At the GFN1-xTB (tight binding) level, InGa2As3 (indium gallium arsenide) in Imm2, orthorhombic shows a unit-cell volume (Z = 2) of 292.7 Å³. At the DFT (LDA) level, sigma-phase Ta2Al shows a cell volume V (30 atoms) of 489.0 Å³.